DFT results

We ran r²SCAN on the (131) face of NaY₂S₃ (No. 12) and found that its surface energy γ is 0.57 J/m^2.

We ran r2SCAN+rVV10 on In2Sn3Br8 (C2/m) and found that its mean atomic volume is 35.6 Å^3/atom.

When Ra4YIr3O12 (R-3m) is calculated with r²SCAN, the average atomic basin volume of radium from Bader analysis is 25.6 Å3, the average atomic basin volume of yttrium from Bader analysis is 11.8 Å3, the average atomic basin volume of iridium from Bader analysis is 11.5 Å3 and the average atomic basin volume of oxygen from Bader analysis is 12.9 Å3.

When C₂₄H₃₀N₂O₆ (No. 1) is calculated with r2SCAN+rVV10, the H–O nearest-neighbor distance is 0.98 Å, the H–N nearest-neighbor distance is 1.01 Å, the C–H nearest-neighbor distance is 1.08 Å, the C–O nearest-neighbor distance is 1.21 Å, the C–N nearest-neighbor distance is 1.28 Å and the first-neighbor distance r(C–C) is 1.38 Å.